{"formula": "triclinic C16H12FNO2S", "sg": "No. 2", "xc": "r2SCAN+rVV10", "minimum C–H interatomic distance [Å]": 1.08, "minimum C–N interatomic distance [Å]": 1.16, "shortest C–C distance [Å]": 1.39, "minimum O–S interatomic distance [Å]": 1.42, "minimum S–F interatomic distance [Å]": 1.59}
{"formula": "orthorhombic SrAuBi2", "sg": "No. 63", "xc": "r2SCAN+rVV10", "minimum Au–Bi interatomic distance [Å]": 2.84, "shortest Bi–Bi distance [Å]": 3.10, "minimum Sr–Au interatomic distance [Å]": 3.37}
{"formula": "monoclinic Cd3Ga2Te6", "sg": "No. 5", "xc": "r2SCAN+rVV10", "minimum Ga–Te interatomic distance [Å]": 2.60, "minimum Cd–Te interatomic distance [Å]": 2.79}
{"formula": "monoclinic CsSrTaS4", "sg": "No. 11", "xc": "r2SCAN+rVV10", "minimum Ta–S interatomic distance [Å]": 2.26, "minimum Sr–S interatomic distance [Å]": 3.03, "minimum Cs–S interatomic distance [Å]": 3.50}
{"formula": "tetragonal Rb2Ag3Cl8", "sg": "No. 123", "xc": "r2SCAN+rVV10", "minimum Ag–Cl interatomic distance [Å]": 2.44, "minimum Rb–Cl interatomic distance [Å]": 3.46}
{"formula": "monoclinic C10H10N4O2", "sg": "No. 15", "xc": "r2SCAN+rVV10", "minimum C–H interatomic distance [Å]": 1.08, "minimum C–O interatomic distance [Å]": 1.21, "minimum C–N interatomic distance [Å]": 1.32}
{"formula": "orthorhombic YCrFe11", "sg": "No. 44", "xc": "DFT-r2SCAN", "minimum Cr–Fe interatomic distance [Å]": 2.36, "shortest Fe–Fe distance [Å]": 2.39, "minimum Y–Fe interatomic distance [Å]": 2.99}
{"formula": "RbLiTiCl6", "sg": "P312", "xc": "r2SCAN+rVV10", "minimum Ti–Cl interatomic distance [Å]": 2.35, "minimum Li–Cl interatomic distance [Å]": 2.52, "minimum Rb–Cl interatomic distance [Å]": 3.23}
{"formula": "tetragonal Mg2Pd9Cu", "sg": "No. 123", "xc": "DFT-r2SCAN", "minimum Pd–Cu interatomic distance [Å]": 2.71, "shortest Pd–Pd distance [Å]": 2.71, "minimum Mg–Pd interatomic distance [Å]": 2.76}
{"formula": "hexagonal Ti10Ge3Sb3", "sg": "No. 189", "xc": "DFT-r2SCAN", "shortest Ti–Ti distance [Å]": 2.53, "minimum Ti–Ge interatomic distance [Å]": 2.62, "minimum Ti–Sb interatomic distance [Å]": 2.71}
{"formula": "NiInZrSe3", "sg": "Cmcm", "xc": "DFT-r2SCAN", "minimum Ni–Se interatomic distance [Å]": 2.38, "minimum Zr–Se interatomic distance [Å]": 2.71, "minimum In–Se interatomic distance [Å]": 3.16}
{"formula": "Sc2Fe2In", "sg": "C2/m", "xc": "DFT-r2SCAN", "shortest Fe–Fe distance [Å]": 2.36, "minimum Sc–Fe interatomic distance [Å]": 2.70, "minimum Fe–In interatomic distance [Å]": 2.92}